DFT results

35.1Al₂O₃-47.3CaO-17.6SiO₂ glass (mol%) was studied in r2SCAN+rVV10 (remark: a learned potential made the glass), where its ⟨Z*⟩ of Al equals 2.59 e, its ⟨Z*⟩ of Ca equals 2.33 e, its ⟨Z*⟩ of O equals -1.84 e and its ⟨Z*⟩ of Si equals 3.02 e.

As₉Se₉₁ glass was studied in r2SCAN+rVV10 (remark: a learned potential made the glass), where its ⟨Z*⟩ of As equals 1.58 e and its ⟨Z*⟩ of Se equals -0.14 e.

amorphous Al61Si21La18 oxynitride with 40% N was studied in r2SCAN+rVV10 (remark: a learned potential made the glass), where its ⟨Z*⟩ of Al equals 2.66 e, its ⟨Z*⟩ of La equals 3.99 e, its ⟨Z*⟩ of N equals -2.43 e, its ⟨Z*⟩ of O equals -2.11 e and its ⟨Z*⟩ of Si equals 3.07 e.

Within r2SCAN+rVV10, 62.6SnO₂-25.7HfO₂-11.7Al₂O₃ glass (mol%) (remark: a learned potential made the glass) is found to have a ⟨Z*⟩ of Al of 3.00 e, a ⟨Z*⟩ of Hf of 4.83 e, a ⟨Z*⟩ of O of -2.13 e and a ⟨Z*⟩ of Sn of 4.10 e.

57.5Al₂O₃-42.5SiO₂ glass (mol%) was studied in r2SCAN+rVV10 (remark: a learned potential made the glass), where its ⟨Z*⟩ of Al equals 2.76 e, its ⟨Z*⟩ of O equals -1.76 e and its ⟨Z*⟩ of Si equals 3.18 e.

67.5SiO₂-24.5B₂O₃-7.9P₂O₅ glass (mol%) was studied in r2SCAN+rVV10 (remark: a learned potential made the glass), where its ⟨Z*⟩ of B equals 2.29 e, its ⟨Z*⟩ of O equals -1.57 e, its ⟨Z*⟩ of P equals 3.46 e and its ⟨Z*⟩ of Si equals 3.27 e.

Within r2SCAN+rVV10, Ge₃₃As₁₇Te₅₀ glass (remark: a learned potential made the glass) is found to have a ⟨Z*⟩ of As of 0.08 e, a ⟨Z*⟩ of Ge of 2.00 e and a ⟨Z*⟩ of Te of -1.34 e.